W3TaSi2C6 (P3m1) was studied in MACE-MPA-0 (machine-learned potential), where its mean atomic volume equals 12.1 Å^3/atom.
C32H16Cl2N8Sn (P-1) was studied in r2SCAN+rVV10, where its mean atomic volume equals 10.8 Å^3/atom.
Sc2SbS (Pnma) was studied in r2SCAN meta-GGA, where its mean atomic volume equals 22.1 Å^3/atom.
Within r2SCAN meta-GGA, Ca2Cu3AlGe4 (P-4m2) is found to have a mean atomic volume of 17.6 Å^3/atom.
Within PET-OMAD-S (machine-learned potential), SrCd2GeSi (Fmm2) is found to have a mean atomic volume of 22.4 Å^3/atom.
Within r2SCAN meta-GGA, La3MgN (P4/mmm) is found to have a mean atomic volume of 27.0 Å^3/atom.
Within r2SCAN+rVV10, Ca4Te3Br2 (C2/m) is found to have a mean atomic volume of 33.4 Å^3/atom.
Within DFT-LDA, TiW2MoS2Se6 (Pmm2) is found to have a mean atomic volume of 18.9 Å^3/atom.